Formula & Symmetry & Method & Remark & Minimum wavelength for anomalous GVD in a waveguide [nm] \\
\hline
arsenic triselenide (As$_{2}$Se$_{3}$) & Pnma, No. 62 & MPB, on r2SCAN with the gap of HSE06 & the shortest wavelength that was tried & 1169 \\